[DFT (r2SCAN)] CaCePa2O8 (space group I-4m2, no. 119): calculated minimum direct band gap with spin-orbit coupling = 2.10 eV
[DFT (r2SCAN)] KSrNb2O6F (space group Immm): mean polar LO phonon energy = 68 meV